NiPt5 in P4/mmm
functional: BEEF-vdW
remark: doubtful
unit cell volume: 91.08 Å³
number of atoms in the cell: 6
volume per atom: 15.18 Å³